Computed values

| Crystal | Symmetry | Method | Partial DOS of Yb 5d states at EF per eV and Yb atom | Partial DOS of Yb 4f states at EF per eV and Yb atom | Partial DOS of Os 5d states at EF per eV and Os atom | Partial DOS of Si 3p states at EF per eV and Si atom |
|---|---|---|---|---|---|---|
| YbOs2Si2 | I4/mmm, tetragonal | DFT (r2SCAN) | 0.51 | 2.66 | 0.90 | 0.15 |